Simulation summary

## In₃GaP₄ (space group No. 215), P_In defect
r2SCAN with HSE06 band edges results
number of unpaired spins in charge state +2: 0.00
number of unpaired spins in charge state +1: 1
number of unpaired spins in charge state 0: 0.00